First-principles data

Compound; Space group; Functional; Result
monoclinic AcBa4Ir3O12; C2/m; DFT-r2SCAN; "mean Bader charge on barium atoms 1.62 e; mean Bader charge on actinium atoms 2.24 e; mean Bader charge on iridium atoms 1.75 e; mean Bader charge on oxygen atoms -1.16 e"
hexagonal As2CuPtSr2; P-6m2; BLYP; atomic volume 24.8 Å³/atom